First-principles data

Al1 Ta1 V1 (Amm2); r2SCAN; states at the Fermi level per eV per atom of its element (Ta 5d): 0.73; states at the Fermi level per eV per atom of its element (V 3d): 0.87; states at the Fermi level per eV per atom of its element (Al 3p): 0.17
amorphous 66.7Al₂O₃·33.3GeO₂; r2SCAN+rVV10 (remark: a learned potential made the glass); harmonic heat capacity (100 K): 0.209 J/(g K); harmonic heat capacity (150 K): 0.361 J/(g K); harmonic heat capacity (200 K): 0.493 J/(g K); harmonic heat capacity (250 K): 0.602 J/(g K); harmonic heat capacity (300 K): 0.688 J/(g K); harmonic heat capacity (400 K): 0.807 J/(g K)
Ca2PtO4 (Pbam), holes; HSE06 + spin-orbit coupling; highest power factor over relaxation time (300 K): 12 ×10¹⁰ W/(m K² s); highest power factor over relaxation time (600 K): 26 ×10¹⁰ W/(m K² s); highest power factor over relaxation time (900 K): 30 ×10¹⁰ W/(m K² s)
Ge2 Sr3 Zn2 (C2/m); r2SCAN (remark: metallic, and in good metals electrons carry most of the heat); bulk over shear modulus: 1.68; longitudinal sound speed: 3.87 km/s; transverse sound speed: 2.23 km/s; mean sound speed: 2.47 km/s; Debye temperature: 245 K; minimum lattice thermal conductivity: 0.51 W/(m K)
cubic lanthanum aluminum oxide (Pm3̄m), holes; HSE06 + spin-orbit coupling; Seebeck coefficient at 600 K (doping 1e+18 per cm³): 808 μV/K; Seebeck coefficient at 600 K (doping 1e+19 per cm³): 610 μV/K; Seebeck coefficient at 600 K (doping 1e+20 per cm³): 413 μV/K; Seebeck coefficient at 600 K (doping 1e+21 per cm³): 223 μV/K
Ir1 Ni1 Sr1 (Imma); PBEsol; lowest optical phonon at the zone centre (negative if imaginary): 76.89 cm⁻¹
Ca1 Mg2 O6 Te1 (R3), absolute temperature 300 K; r2SCAN; lattice thermal conductivity within one 100 nm grain (a): 4.8 W/(m K); lattice thermal conductivity within one 100 nm grain (b): 4.8 W/(m K); lattice thermal conductivity within one 100 nm grain (c): 4.1 W/(m K)
delafossite CuRhO₂ (R3̄m); r2SCAN; field gradient Vzz (Cu): -7.88 ×10²¹ V/m²; field gradient's asymmetry (Cu): 0.00; quadrupole coupling size (Cu): 41.9 MHz; highest NQR line (Cu): 21.0 MHz; field gradient Vzz (Rh): 0.65 ×10²¹ V/m²; field gradient's asymmetry (Rh): 0.00
Ni(111) on Hf-ended SrHfO3(010) (orthorhombic perovskite structure); r2SCAN+rVV10 with HSE06 band edges; electron barrier: 2.74 eV
Al4 Au3 Hg1 Li1 Mg7 O16 (P2/m), without spin polarization; r2SCAN+rVV10; volume: 10 Å³ per atom
ordered BaSn₀.₂₅Ge₀.₇₅O₃ (P1); SevenNet-0+D3(BJ) (machine-learned potential); bulk modulus: 50 GPa
Cd3 Nd4 (R3̄); r2SCAN (remark: 4f moments left out); largest atomic moment: 0.45 μB; magnetisation: 0.11 T; size of the spin polarisation at Fermi level: 23 %